## Pd5GaSe [P4/mmm]
r2SCAN meta-GGA results
electrons per atom (filled shells, Se 4p): 4.3
band centre from the Fermi level (filled shells, Se 4p): -5.49 eV

## cuprous oxide (Cu2O) [Pn-3m]
r²SCAN + SOC results
remark: The undoped crystal's own electrons and holes change the coefficient by 10 μV/K or more up to 10¹⁸ per cm³ at 600 K and up to 10¹⁹ at 900 K, and the second set's often at heavier doping and lower temperature too. Those values, of which some even have their sign reversed, hang on the gap, and on giving electrons and holes the same relaxation time. r2SCAN usually makes a gap too narrow. HSE06 gives these bands a gap of 1.92 eV
undoped Seebeck coefficient with scattering by density of states (600 K): -429 μV/K
undoped Seebeck coefficient with scattering by density of states (900 K): -392 μV/K

## Sc6PdGa5 [Cmmm]
r2SCAN meta-GGA results
reflectance (450 nm): 50 %
reflectance (550 nm): 53 %
reflectance (633 nm): 54 %
reflectance (650 nm): 54 %

## C12N2Br2F8 [P21/c], (11-1) slab
r²SCAN+D4 results
surface energy: 0.09 J/m2

## Ti2VAl [Fm-3m]
r2SCAN meta-GGA results
interband ε2 (3 eV): 20
interband ε2 (5 eV): 6.8

## TlFe2PdCl8 [C2/m]
r²SCAN+U+rVV10 results
mean Bader charge (Tl): 0.82 e
mean Bader charge (Fe): 1.58 e
mean Bader charge (Pd): 0.61 e
mean Bader charge (Cl): -0.57 e

## Pt2CuAl [P4/mmm], (001) slab, top layer a half layer of CuAl, then 2 Pt
r2SCAN meta-GGA results
work function: 4.35 eV

## Sn5AsP4 [Immm]
r2SCAN meta-GGA results
absorption of a small sphere in water (400 to 700 nm): 7.5 μm²/μm³
absorption of a small sphere in water (700 to 1350 nm): 6.1 μm²/μm³

## RbTlSnF6 [P-31c]
r2SCAN meta-GGA results
electron effective mass: 0.77 m_e

## Sc2MnCuC [P4/mmm]
r²SCAN + SOC results
magnetic anisotropy constant: -0.36 MJ/m³
magnetic anisotropy energy: -0.18 meV per magnetic atom

## Ca6HfO8 [Fm-3m], p-type conduction
HSE06 + SOC results
Seebeck coefficient at 900 K (doping 1e+18 per cm³): 863 μV/K
Seebeck coefficient at 900 K (doping 1e+19 per cm³): 665 μV/K
Seebeck coefficient at 900 K (doping 1e+20 per cm³): 467 μV/K
Seebeck coefficient at 900 K (doping 1e+21 per cm³): 270 μV/K

## Rb2LaNpSe4 [P2/m], Np-237 Mossbauer data
r²SCAN+rVV10 results
isomer shift against NpAl2 (Np): 24 mm/s

## Ba2CuO3 [Immm], -0.5% axial strain in the [001] direction
DFT (PBEsol) results
lowest optical phonon at the zone centre (negative if imaginary): 88.74 cm⁻¹

## Lu4InGaN2 [P-6m2]
HSE06 hybrid DFT results
formation energy: -1.13 eV/atom

## CsLiPuTe3 [Cmcm]
r²SCAN+rVV10 results
band centre from the valence band top (filled shells, Te 5s): -9.94 eV
electrons per atom (filled shells, Te 5p): 4.6
band centre from the valence band top (filled shells, Te 5p): -1.40 eV

## K2ThRe2N6 [C2/m]
r2SCAN meta-GGA results
energy above hull: 44 meV/atom
cohesive energy: 5.37 eV/atom
density: 6.08 g/cm³
formation energy with spin-orbit coupling: -0.677 eV/atom